NdCdTl (P6$_{3}$/mmc, #194) was studied in r2SCAN, where its total m$_{s}$ (with SOC, excl. 4f) equals 0.13 μB per formula unit.